Computed values

When p-type transport in monazite-type calcium selenate is calculated with r²SCAN+SOC (remark: The holes are so heavy that they may hop rather than move in bands, which the calculation assumes), the thermoelectric power (TEP) at room temperature with doping of 1e+18 per cubic centimetre is 764 μV K⁻¹, the thermoelectric power (TEP) at room temperature with doping of 1e+19 per cubic centimetre is 565 μV K⁻¹, the thermoelectric power (TEP) at room temperature with doping of 1e+20 per cubic centimetre is 368 μV K⁻¹ and the thermoelectric power (TEP) at room temperature with doping of 1e+21 per cubic centimetre is 174 μV K⁻¹.
We ran vdW-DF-cx on indium(III) arsenide (P4/nmm, #129) and found that its lowest Γ-point phonon frequency excluding acoustic modes (imaginary reported as negative) is 61.27 1/cm.
We ran r²SCAN with HSE06 band edges on N on O's site in wollastonite (CaSiO3) (P-1) (site 2i at 0.27 0.32 0.28) and found that its ZPL (e⁻ capture at q = 0) is 3.83 eV, its reorganisation energy λ for electron capture by a centre of charge 0 is 1.48 eV, its average phonon energy ⟨ħω⟩ for electron trapping at a defect of charge 0 is 81 meV, its lower bound on the Huang–Rhys factor S for electron capture in charge state 0 is 18.2 and its emission maximum assuming radiative electron capture by a center of charge 0 is 2.35 eV.
When SrPdAl4 (Pmma, #51) is calculated with r2SCAN, the second-order elastic constant C44 is 48.8 GPa, the second-order elastic constant C55 is 29.9 GPa and the second-order elastic constant C66 is 67.8 GPa.